Simulation summary

When the (001) surface of MgHgS2 in P-4m2 is calculated with r2SCAN+rVV10, the surface energy is 0.37 J/m².
We ran DFT-r2SCAN on the (20-21) La3Pd2In3 surface in P-62m and found that its surface energy is 0.89 J/m².
We ran DFT-r2SCAN on the (10-10) SrGaGe surface in P6_3/mmc (terminated by 0.5 Sr (out of 2 Sr), with Ga (out of GaGe), Ge (out of GaGe), 1.5 Sr (out of 2 Sr) and GaGe beneath) and found that its surface energy is 0.91 J/m².
We ran DFT (LDA) on the (110) TiNb2Mo surface in F-43m (9.1 Å thin film) (remark: doubtful: it includes the strain energy of another functional's geometry) and found that its surface energy is 2.39 J/m².
We ran DFT-r2SCAN on the (100) surface of Na2CrO4 in I-42m (11.0 Å film) and found that its surface energy is 0.29 J/m².
When the (010) surface of TiSnO4 in Cmmm is calculated with r2SCAN+rVV10, the surface energy is 1.25 J/m².
We ran DFT-r2SCAN on the (110) V3P surface in I-4 and found that its surface energy is 2.22 J/m².
When the (110) Rb2B12H12 surface in Fm-3 (terminated by H (out of B2H3), with 2 H, B, B2H2 (out of B2H3) and B2H beneath) is calculated with DFT-r2SCAN, the surface energy is 0.12 J/m².
We ran DFT-r2SCAN on the (101) ordered Ba0.25Sr0.75TiO3 surface in P4/mmm and found that its surface energy is 1.26 J/m².
We ran DFT-r2SCAN on the (211) ordered ZnTe0.125Se0.875 surface in F-43m (remark: may be polar) and found that its surface energy is 0.69 J/m².
When the (100) Cs3TiCl6 surface in C2/c (terminated by a half-occupied layer of TiCl2, with Cl beneath) is calculated with r2SCAN+U+rVV10, the surface energy is 0.44 J/m².
When the (02-21) surface of ScFeCo2 in R-3m is calculated with DFT-r2SCAN, the surface energy is 2.23 J/m².